compound	theory	remark	S_vib at T = 300 K [k_B per atom]	zero-point vibrational energy (ZPVE) [meV atom⁻¹]
amorphous La–Hf–O (19.8 at.% La, 16.8 at.% Hf and 63.4 at.% O)	r²SCAN+rVV10	a learned potential made the glass	2.87	57.2
amorphous In–Si–Ge–O (27.3 at.% In, 8.3 at.% Si, 2.3 at.% Ge and 62.1 at.% O)	r²SCAN+rVV10	a learned potential made the glass	2.43	72.1
amorphous Al–La–Zr–O (23.7 at.% Al, 9.7 at.% La, 5.4 at.% Zr and 61.1 at.% O)	r²SCAN+rVV10	a learned potential made the glass	2.10	77.3
amorphous Ta–Si–O (25.6 at.% Ta, 3.5 at.% Si and 70.9 at.% O)	r²SCAN+rVV10	a learned potential made the glass	2.39	74.9
amorphous Bi–Pb–O (27.2 at.% Bi, 16 at.% Pb and 56.8 at.% O)	r²SCAN+rVV10	a learned potential made the glass	3.87	45.0
amorphous Si36H27B21N16 at 2.413 g/cm³	r²SCAN+rVV10	a learned potential made the glass	1.26	137
amorphous Ge45Sb11Se29Te15	r²SCAN+rVV10	a learned potential made the glass	5.03	24.5
amorphous Sn–Al–In–O (17.9 at.% Sn, 14.6 at.% Al, 4 at.% In and 63.6 at.% O)	r²SCAN+rVV10	a learned potential made the glass	2.08	76.2